Computed values

Hf3BN2 (space group No. 71)
functional: r²SCAN
bulk elastic modulus: 241 GPa

CoN2Se2 (space group No. 12)
functional: r2SCAN+rVV10
energy width ΔE of the hyperbolic window: 0.20 eV
absorptive part ε2 of the interband dielectric function averaged from 800 to 2500 nm: 5.3

PtCuSr3O6 (space group No. 15), temp. 300 K
functional: r²SCAN
median free path of the heat carriers: 30 nm
median group speed of heat-conducting phonon modes: 2.7 km/s
τ_median of heat-conducting phonons: 10 ps

LuMnO3 (space group P63cm)
functional: r2SCAN+U
Mn–O nearest-neighbor distance: 1.88 angstrom
Lu–O nearest-neighbor distance: 2.23 angstrom

YPS4 (space group No. 2), temp. 300 K
functional: r2SCAN+rVV10
frequency at 50% cumulative lattice thermal conductivity for 100 nm grains: 44 cm-1
frequency at 90% cumulative lattice thermal conductivity for 100 nm grains: 163 cm-1

MnF3 (space group Pm-3m)
functional: LDA+U
density of states N(E) averaged over approximately EF ± 0.2 eV: 0.126 states/eV per atom
spin polarization near the Fermi level: 100 %
largest atomic spin magnetic moment: 3.856 Bohr magnetons
observed: MnF3 (monoclinic, C2/c): ordered moment = 4 μB (for Mn, 4.2 K)

Rh8Mg3B6 (space group No. 69)
functional: r²SCAN
elastic shear modulus: 84.5 GPa
Young's modulus: 219 GPa
transverse contraction ratio: 0.30
mass density: 7.45 g cm⁻³
bulk modulus: 178 GPa
universal anisotropy index A^U: 0.51

Li2SnTeO6 (space group Pnn2), at 300 K
functional: r²SCAN
cubic force at classical thermal amplitudes (% of harmonic): 15
Γ_4ph as a percentage of Γ_total for heat-carrying phonons: 21
coherence contribution to lattice thermal conductivity in percent: 17